First-principles data

Q: What does DFT-HSE06 give for BaCa2PtO5 in Immm?
A: The calculated bandgap is 1.62 eV.

Q: What does DFT-HSE06 give for K2CdGeSe4 in I-42m?
A: The calculated bandgap is 2.80 eV.

Q: What does DFT-r2SCAN give for YbCuW2O8 in P2/c?
A: The calculated bandgap is 0.00 eV.

Q: What does DFT (LDA) give for a free-standing 2D crystal of Zr2TiSe3Te3 in Cm (2-layer)?
A: The calculated bandgap is 0.00 eV.

Task: estimate the HISS result for InAl2B2As5 in Cm.
Answer: calculated bandgap 1.09 eV

Task: estimate the DFT-HSE06 result for LaAg2InF8 in P2/m.
Answer: calculated bandgap 3.69 eV

Q: What does PBE0 give for PbGe7SeTe7 in Cm (-4.5% [100] uniaxial strain)?
A: The calculated bandgap is 1.26 eV.

Task: estimate the DFT-HSE06 result for SrV(PO4)2 in C2/m.
Answer: calculated bandgap 3.14 eV